Calculated properties

crystal, symmetry, case, theory, average distance from Ge to its 6 nearest neighbors [Å], average distance from Si to its 6 nearest neighbors [Å]
monoclinic Ca2Pd2Al2SiGe, "Pm, #6", (2+2) SL, r²SCAN, 2.721, 2.638